Computed values

r²SCAN run on tetragonal Fe2PdPt (No. 123) finished: K0 = 199 GPa
r²SCAN run on hexagonal FeCo3Ni3 (No. 176) finished: K0 = 217 GPa
r²SCAN run on kesterite-type Cu2MgSnSe4 finished: K0 = 59 GPa
r²SCAN+U run on KTiF4 (Pnma) finished: K0 = 36 GPa
r²SCAN+rVV10 run on rhombohedral HfOS (No. 160) finished: K0 = 143 GPa
r²SCAN run on ZrPd2Pt (P4/mmm) finished: K0 = 205 GPa
r²SCAN run on VCrIrSi (F-43m) finished: K0 = 273 GPa
r²SCAN run on monoclinic CaScF5 (No. 15) finished: K0 = 74 GPa
r²SCAN run on orthorhombic Sr3Ga2Si2 (No. 71) finished: K0 = 47 GPa
r²SCAN run on cubic PtGaAl (No. 216) finished: K0 = 141 GPa
r²SCAN+rVV10 run on Rb2PaTiTe6 (Fm-3m) finished: K0 = 45 GPa
r²SCAN+rVV10 run on monoclinic Na2Ba3(CN2)4 (No. 14) finished: K0 = 58 GPa
r²SCAN+rVV10 run on monoclinic Sr2Si2Se5 (No. 14) finished: K0 = 38 GPa
r²SCAN run on Pd3Au5 (P-4m2) finished: K0 = 166 GPa
PET-OMat, Reuss's bound at 300 K, on a structure that the potential relaxed and DFT didn't run on skutterudite CoAs3 (Im-3) finished: K0 = 109 GPa [experiment: bulk modulus 101 GPa (skutterudite)]
r²SCAN+rVV10 run on La3SbTe2 (Immm) finished: K0 = 59 GPa
r²SCAN run on Li3B7O12 (P-1) finished: K0 = 65 GPa
r²SCAN run on tetragonal Y4PtIn3 (No. 123) finished: K0 = 70 GPa
r²SCAN run on hexagonal ScHfNi4Ga2 (No. 187) finished: K0 = 151 GPa
r²SCAN+U run on trigonal TiGeMoO6 (No. 163) finished: K0 = 238 GPa
r²SCAN+rVV10 run on Mg2PdAgSnSb (Pmm2) finished: K0 = 77 GPa
r²SCAN run on rhombohedral BiTeF (No. 166) finished: K0 = 58 GPa
r²SCAN run on rhombohedral MnTiS3 (No. 148) finished: K0 = 79 GPa
r²SCAN run on Be8BC2N (P4/mmm) finished: K0 = 189 GPa
r²SCAN+rVV10 run on orthorhombic Y2CuInSe4 (No. 63) finished: K0 = 52 GPa
rigid-ion Morse (force field) run on monoclinic Mg3ZnGe4O12 (No. 5) finished: K0 = 62 GPa
r²SCAN+U run on monoclinic Rb7Na4PbCe4F24 (No. 3) finished: K0 = 37 GPa
GGA-PBEsol run on hexagonal ScPtNiGa (No. 187) finished: K0 = 149 GPa
r²SCAN run on tetragonal YMnB (No. 129) finished: K0 = 78 GPa
PET-OMAD-S (machine-learned potential) run on rhombohedral CdZn5Se3S3 (No. 146), SL with (m, n) = (1, 1) finished: K0 = 65 GPa
r²SCAN+rVV10 run on C16H20CaO12P2 (P-1) finished: K0 = 21 GPa
r²SCAN run on orthorhombic Ca3Zn9In2 (No. 71) finished: K0 = 59 GPa